Q: What does hybrid DFT (HSE06) give for pseudowollastonite-type YSiO2N (C2/c)?
A: The calculated minimum direct band gap is 5.78 eV and the calculated E_gap with SO coupling is 5.77 eV.

Q: What does DFT (r2SCAN) give for ordered AgInTe0.25Se1.75 (P1)?
A: The atomic volume is 29.0 Å³ per atom.

Task: estimate the r²SCAN+rVV10 shifted to the HSE06 gap result for ordered Rb0.5Li0.5MgCl3 (C2/c).
Answer: zero-frequency electronic refractive index 1.56, electronic contribution to the dielectric constant 2.44, refractive index at 589 nm 1.58, double refraction at long wavelengths 0.009, birefringence at 589 nm 0.009 and Abbe value 51

Task: estimate the DFT (r2SCAN) result for yttrium titanium tantalate (P-31c).
Answer: bulk modulus 169 GPa

Q: What does r²SCAN + SOC give for electrons in AgZn2GaS4 (I-42m)?
A: The peak thermoelectric power factor per relaxation time at 300 K is 1.8 ×10¹⁰ W/(m K² s), the peak thermoelectric power factor per relaxation time at 600 K is 4.8 ×10¹⁰ W/(m K² s) and the peak thermoelectric power factor per relaxation time at 900 K is 8.5 ×10¹⁰ W/(m K² s).

Task: estimate the r²SCAN with HSE06 band edges result for a Mg dopant on an Al site in α-calcium pentafluoroaluminate (in the growth limit that most favours this defect) (remark: further charges may be stable).
Answer: formation energy (charge 0, Fermi level at VBM) 0.64 eV and formation energy (charge -1, Fermi level at VBM) 3.91 eV

Q: What does r²SCAN+rVV10 give for ordered YSb0.75P0.25 (Cmmm)?
A: The C11 is 129 GPa, the C12 is 21.2 GPa, the C13 is 63.4 GPa, the C22 is 172 GPa, the C23 is 22.0 GPa and the C33 is 125 GPa.

Q: What does hybrid DFT (HSE06) give for interstitial Al in GaAl3As4 (P-43m) (remark: further charges may be stable)?
A: The (1+/0) thermodynamic transition level above the valence band edge is 1.88 eV and the (1+/0) thermodynamic transition level below the conduction band edge is 0.02 eV.

Task: estimate the r²SCAN+rVV10 with HSE06 band edges result for a F dopant on a Te site in CuHg2AlTe4 (Pmn2_1) (2a site at x = 0, y = 0.14, z = 0.65, growth conditions giving the lowest defect formation energy).
Answer: defect formation energy E^f for a mid-gap Fermi level 1.67 eV

Task: estimate the DFT (r2SCAN) result for ordered V2Al0.5In0.5C (P-3m1) (superlattice with a 2 + 2 repeat).
Answer: calculated density 6.105 g/cm3, average nearest-neighbor distance 2.219 Å, unit-cell edge length a 2.953 Å, lattice parameter c 26.63 Å, mean bond length at the Al site for 12-fold coordination 2.842 Å and mean bond length at the In site for 12-fold coordination 2.929 Å

Task: estimate the r²SCAN+rVV10 result for the Rh(001)/Ga2O3(01−12) (corundum type) interface (remark: this method failed a lab check: a work of adhesion's change between two substrates).
Answer: interfacial cleavage energy 2.18 J m-2, min(W_sep, 2γ_metal) 2.18 J m-2 and wetting angle 107 degrees

Task: estimate the r²SCAN+U result for ZnCoTeO6 (P-31c).
Answer: E_hull 60 meV per atom, calculated density 6.11 g/cm3 and ΔH_f (incl. SOC) -1.187 eV atom⁻¹